First-principles data

| Crystal | Symmetry | Functional | Volume of the conventional unit cell (hexagonal axes) [Å³] | Number of formula units Z |
|---|---|---|---|---|
| BiRuFe₂O₆ | R3 | SevenNet-0 (machine-learned potential) | 362.7 | 3 |